Simulation summary

At the r2SCAN+D4 level, SbAs3N4O4 (P1, No. 1) (remark: doubtful: it includes the strain energy of another functional's geometry) shows an E_mix (ref. SbNO and AsNO, both Cc) of 1.142 meV per atom.